Calculated properties

Co2MnSn (Fm-3m), double counting: fixed, bands: pbesol, kelvin: 600 by PBEsol+DMFT at 600 K with a fixed double counting, paramagnetic → paramagnet's gap by DMFT 0.0 eV, paramagnet's largest lasting local moment along one axis by DMFT 3.51 μB, largest instantaneous local moment along one axis by DMFT 3.67 μB
Mo3Mn8In (P-4m2), double counting: fixed, bands: pbesol, kelvin: 600 by PBEsol+DMFT at 600 K with a fixed double counting, paramagnetic → paramagnet's gap by DMFT 0.0 eV, mass enhancement by DMFT 3.00, electronic heat capacity coefficient γ by DMFT, per formula unit 115.1 mJ/(mol K²), paramagnet's largest lasting local moment along one axis by DMFT 1.66 μB, largest instantaneous local moment along one axis by DMFT 2.60 μB
Ni2Pd4CuAu (P4/mmm), double counting: fixed, bands: pbesol, kelvin: 600 by PBEsol+DMFT at 600 K with a fixed double counting, paramagnetic → paramagnet's gap by DMFT 0.0 eV, paramagnet's largest lasting local moment along one axis by DMFT 0.73 μB, largest instantaneous local moment along one axis by DMFT 1.06 μB
La₄Ni₅Ru (C2/m, no. 12), double counting: fixed, bands: r2scan, kelvin: 600 by r²SCAN+DMFT at 600 K with a fixed double counting, paramagnetic → paramagnet's gap by DMFT 0.0 eV, mass enhancement by DMFT 1.18, electronic heat capacity coefficient γ by DMFT, per formula unit 15.9 mJ/(mol K²), paramagnet's largest lasting local moment along one axis by DMFT 0.09 μB, largest instantaneous local moment along one axis by DMFT 1.48 μB